Calculated properties

At the r²SCAN level, monoclinic Fe9Ge3O16 [Pm] shows a maximum atomic magnetic moment μ_max of 3.57 Bohr magnetons, a magnetisation μ0M of 1.12 T, a magnitude of the spin polarization at the Fermi level of 100 % and an energy advantage of parallel spin alignment over the best alternative arrangement of -82 meV per magnetic atom.

At the r²SCAN level, orthorhombic LiDyTi2O6 [Pmc21] (remark: without LO-TO splitting) shows a maximum zone-center phonon frequency (no LO-TO splitting) of 814 cm-1.